First-principles data

At the r2SCAN + SOC level, rhombohedral Na₂LiSbCl₆ in R3, #146 shows a SOC-induced valence-band spin splitting of 4 meV, a spin-splitting energy ΔE (CB) of 20 meV and a spin-splitting parameter α of the conduction band of 0.17 eV Å.
At the r2SCAN with the coupling to phonons level, ScZrN2 in R-3m shows a γ (r2SCAN, with SOC correction if any) of 3.53 mJ/(mol K²).